With r²SCAN, we obtain for γ′-Ni3Ga a unit-cell volume of 44.32 Å³ and a number of atoms in the cell of 4.
Calculations on cubic MgSiO3 (magnesium metasilicate) (space group Pm-3m) with SCAN yield a conventional cell volume of 42.46 Å³ and a number of atoms in the cell of 5.
Calculations on tetragonal Ti2ON (space group P4/mmm) with r²SCAN yield a unit-cell volume of 38.45 Å³ and a number of formula units Z of 1.
Calculations on orthorhombic ordered In0.8Ga0.2P0.6As0.4 (space group Imm2) with r²SCAN yield a conventional cell volume of 511.3 Å³, a number of atoms in the cell of 20 and a volume per atom of 25.57 Å³.
With r²SCAN, we obtain for tetragonal Sr2SnTiO6 (space group I4/m) a cell volume of 251.5 Å³, a number of formula units Z of 2 and a volume per atom of 12.58 Å³.
Calculations on Hf2AgN (space group P63/mmc) with r²SCAN yield a unit cell volume (Z = 2) of 128.1 Å³ and a volume per atom of 16.01 Å³.
With PBEsol, we obtain for monoclinic Ti4Ir4SiGe3 (space group Pm) a unit cell volume of 177.9 Å³ and a number of formula units Z of 1.
Calculations on hexagonal SnZnS2 (space group P6_3mc) with rVV10 yield a cell volume of 194.6 Å³, a number of atoms in the cell of 8 and a volume per atom of 24.33 Å³.
Calculations on monoclinic Pb2Sn2HgS5 (space group Cm) with r²SCAN yield a volume of the unit cell (20 atoms) of 517.3 Å³.
With r²SCAN, we obtain for Nb2ReCoB3 (space group Cmcm) a unit cell volume (28 atoms) of 297.6 Å³.
With HSE06, we obtain for monoclinic La2NSeF (space group C2/m) a unit cell volume of 443.0 Å³ and a number of formula units Z of 4.
Calculations on monoclinic Cs2RbCdF6 (space group C2/m) with N12 yield a unit cell volume of 427.9 Å³ and a number of atoms in the cell of 20.